Simulation summary

Calculations on tetragonal CaLa2Y2 (P4/mbm) with DFT-r2SCAN yield a quadrupole asymmetry parameter for calcium of 0.00 and a quadrupole asymmetry parameter for lanthanum of 0.15. Calculations on trigonal MnRhAsO6 (P-31c) with r²SCAN+U yield a quadrupole asymmetry parameter for oxygen of 0.28, an absolute value of eQV_zz/h at the oxygen nucleus of 6.86 MHz and a highest NQR transition frequency for O of 2.03 MHz.